{"formula": "KTlNpCl6", "sg": "P-31c", "xc": "r2SCAN+rVV10 shifted to the HSE06 gap", "ordinary index no at 589 nm (E ⊥ c)": 1.79, "nc(589 nm)": 1.76}
{"formula": "Ba2Au2HgH6", "sg": "C2/m, No. 12", "xc": "r2SCAN shifted to the HSE06 gap", "real part of the refractive index for E ∥ b at 589 nm": 2.91, "refractive index (589 nm, nearly ⊥ ab plane)": 3.07, "refractive index for 589 nm light polarised at an angle of 9° to the a-axis": 4.42}
{"formula": "GeBr2", "sg": "P21/c", "xc": "r2SCAN+rVV10 shifted to the HSE06 gap", "refractive index for 589 nm light polarised at an angle of 8° to the a-axis": 2.32, "real part of the refractive index for E ∥ b at 589 nm": 2.38, "refractive index (589 nm, nearly ⊥ ab plane)": 2.49}
{"formula": "Ba(OH)2·H2O", "sg": "Pmc2_1, No. 26", "xc": "r2SCAN+rVV10 shifted to the HSE06 gap", "refractive index na at 589 nm": 1.70, "real part of the refractive index for E ∥ b at 589 nm": 1.66, "nc(589 nm)": 1.65}
{"formula": "KBi(NO3)Cl3", "sg": "P2_1/c, No. 14", "xc": "r2SCAN shifted to the HSE06 gap", "real part of the refractive index for E ∥ b at 589 nm": 1.87, "refractive index for 589 nm light polarised at an angle of 14° to the a-axis": 1.90, "n at 589 nm along the indicatrix axis 27° from the crystallographic c axis": 1.93}
{"formula": "CsCrPuCl6", "sg": "C2, No. 5", "xc": "r2SCAN+U+rVV10 shifted to the HSE06 gap", "n at 589 nm along the indicatrix axis 18° from the crystallographic c axis": 1.64, "real part of the refractive index for E ∥ b at 589 nm": 1.68, "refractive index for 589 nm light polarised at an angle of 21° to the a-axis": 1.69}
{"formula": "CsNa3(NO3)4", "sg": "R32, No. 155", "xc": "r2SCAN shifted to the HSE06 gap", "ordinary index no at 589 nm (E ⊥ c)": 1.64, "nc(589 nm)": 1.40}
{"formula": "WMo2Te4Se2", "sg": "P-6m2, No. 187", "xc": "r2SCAN+rVV10 shifted to the HSE06 gap", "ordinary index no at 589 nm (E ⊥ c)": 4.90, "nc(589 nm)": 3.61}
{"formula": "Sr2PdHfO6", "sg": "P2_1/c, No. 14", "xc": "r2SCAN shifted to the HSE06 gap", "real part of the refractive index for E ∥ b at 589 nm": 2.40, "n at 589 nm along the indicatrix axis 51° from the crystallographic c axis": 2.41, "refractive index for 589 nm light polarised at an angle of 15° to the a-axis": 2.41}
{"formula": "Na3MoN3", "sg": "Cc, No. 9", "xc": "r2SCAN shifted to the HSE06 gap", "n at 589 nm along the indicatrix axis 3° from the crystallographic c axis": 2.40, "real part of the refractive index for E ∥ b at 589 nm": 2.41, "index of refraction at 589 nm approximately perpendicular to the bc-plane": 2.47}
{"formula": "NaCdAlCl6", "sg": "P312, No. 149", "xc": "r2SCAN+rVV10 shifted to the HSE06 gap", "ordinary index no at 589 nm (E ⊥ c)": 1.79, "nc(589 nm)": 1.75}
{"formula": "Bi(AsF6)F2", "sg": "P21/m", "xc": "r2SCAN+rVV10 shifted to the HSE06 gap", "n at 589 nm along the indicatrix axis 20° from the crystallographic c axis": 1.59, "refractive index for 589 nm light polarised at an angle of 39° to the a-axis": 1.60, "real part of the refractive index for E ∥ b at 589 nm": 1.62}
{"formula": "polar orthorhombic zirconium oxide", "xc": "r2SCAN shifted to the HSE06 gap", "refractive index na at 589 nm": 2.16, "real part of the refractive index for E ∥ b at 589 nm": 2.23, "nc(589 nm)": 2.17, "measured": "ZrO2 (phase not stated): refractive index 2.1 (at 633 nm), refractive index 2.19"}
{"formula": "NaPbAuS2", "sg": "P2/c, No. 13", "xc": "r2SCAN+rVV10 shifted to the HSE06 gap", "refractive index at 589 nm normal to the ab plane": 2.78, "real part of the refractive index for E ∥ b at 589 nm": 2.89, "refractive index na at 589 nm": 2.96}
{"formula": "K4Cd2PbSn", "sg": "Amm2", "xc": "r2SCAN shifted to the HSE06 gap", "refractive index na at 589 nm": 4.35, "real part of the refractive index for E ∥ b at 589 nm": 2.31, "nc(589 nm)": 4.20}
{"formula": "Hf2ON2", "sg": "P1, No. 1", "xc": "r2SCAN shifted to the HSE06 gap", "n at 589 nm along the indicatrix axis 31° from the crystallographic c axis": 2.58, "refractive index at 589 nm for light polarized at 27° to b": 2.59, "refractive index at 589 nm for light polarized at 64° to b": 2.62}
{"formula": "TlCaBiO4", "sg": "Imma, No. 74", "xc": "r2SCAN shifted to the HSE06 gap", "refractive index na at 589 nm": 2.31, "real part of the refractive index for E ∥ b at 589 nm": 2.32, "nc(589 nm)": 2.36}
{"formula": "Ag3TeF7", "sg": "Cmc2_1, No. 36", "xc": "r2SCAN shifted to the HSE06 gap", "refractive index na at 589 nm": 1.74, "real part of the refractive index for E ∥ b at 589 nm": 1.72, "nc(589 nm)": 1.68}
{"formula": "C9H20Cl2O4Ti", "sg": "P-1", "xc": "r2SCAN+rVV10 shifted to the HSE06 gap", "index of refraction at 589 nm approximately perpendicular to the bc-plane": 1.66, "refractive index at 589 nm for light polarized at 38° to b": 1.68, "n at 589 nm along the indicatrix axis 20° from the crystallographic c axis": 1.74}
{"formula": "CuPuBr6", "sg": "C2/m, No. 12", "xc": "r2SCAN+rVV10 shifted to the HSE06 gap", "real part of the refractive index for E ∥ b at 589 nm": 2.41, "n at 589 nm along the indicatrix axis 56° from the crystallographic c axis": 2.63, "refractive index for 589 nm light polarised at an angle of 34° to the a-axis": 3.17}
{"formula": "BaSnGeO5", "sg": "C2/c, No. 15", "xc": "r2SCAN shifted to the HSE06 gap", "refractive index for 589 nm light polarised at an angle of 11° to the a-axis": 1.85, "n at 589 nm along the indicatrix axis 35° from the crystallographic c axis": 1.87, "real part of the refractive index for E ∥ b at 589 nm": 1.89}
{"formula": "K3Nb(O2)4", "sg": "I-42m", "xc": "r2SCAN shifted to the HSE06 gap", "ordinary index no at 589 nm (E ⊥ c)": 1.69, "nc(589 nm)": 1.78}
{"formula": "Mn13Cr3O32", "sg": "C2/m, No. 12", "xc": "r2SCAN+U shifted to the HSE06 gap", "real part of the refractive index for E ∥ b at 589 nm": 2.57, "nc(589 nm)": 2.57, "n(589 nm) for E ⊥ bc": 2.79}
{"formula": "C8H12I2N4Se2", "sg": "P-1, No. 2", "xc": "r2SCAN+rVV10 shifted to the HSE06 gap", "n at 589 nm along the indicatrix axis 10° from the crystallographic c axis": 1.95, "index of refraction at 589 nm approximately perpendicular to the bc-plane": 1.97, "refractive index n for 589 nm light polarised nearly perpendicular to (010)": 2.53}
{"formula": "PmOI", "sg": "P4/nmm, No. 129", "xc": "r2SCAN+rVV10 shifted to the HSE06 gap", "ordinary index no at 589 nm (E ⊥ c)": 2.23, "nc(589 nm)": 2.11}
{"formula": "Rb3KAu6S5", "sg": "P31m, No. 157", "xc": "r2SCAN+rVV10 shifted to the HSE06 gap", "ordinary index no at 589 nm (E ⊥ c)": 2.42, "nc(589 nm)": 2.21}
{"formula": "MgHF3", "sg": "P2_1/m, No. 11", "xc": "r2SCAN+rVV10 shifted to the HSE06 gap", "refractive index for 589 nm light polarised at an angle of 18° to the a-axis": 1.33, "real part of the refractive index for E ∥ b at 589 nm": 1.34, "n at 589 nm along the indicatrix axis 25° from the crystallographic c axis": 1.40}
{"formula": "Cu2TeSe3", "sg": "Cc, No. 9", "xc": "r2SCAN shifted to the HSE06 gap", "refractive index for 589 nm light polarised at an angle of 9° to the a-axis": 3.89, "real part of the refractive index for E ∥ b at 589 nm": 4.47, "refractive index (589 nm, nearly ⊥ ab plane)": 4.26}
{"formula": "K4MgU3N8", "sg": "R-3m", "xc": "r2SCAN shifted to the HSE06 gap", "ordinary index no at 589 nm (E ⊥ c)": 2.74, "nc(589 nm)": 2.20}
{"formula": "Cs2Mn(SeO4)2·6H2O", "sg": "P21/c", "xc": "r2SCAN+U shifted to the HSE06 gap", "refractive index for 589 nm light polarised at an angle of 29° to the a-axis": 1.56, "real part of the refractive index for E ∥ b at 589 nm": 1.57, "n at 589 nm along the indicatrix axis 13° from the crystallographic c axis": 1.58}
{"formula": "Bi3AsS3", "sg": "P2_1/m, No. 11", "xc": "r2SCAN+rVV10 shifted to the HSE06 gap", "real part of the refractive index for E ∥ b at 589 nm": 4.12, "refractive index na at 589 nm": 4.52, "refractive index at 589 nm normal to the ab plane": 5.11}
{"formula": "FrYTe2", "sg": "R-3m, No. 166", "xc": "r2SCAN shifted to the HSE06 gap + spin-orbit coupling", "ordinary index no at 589 nm (E ⊥ c)": 2.89, "nc(589 nm)": 2.77}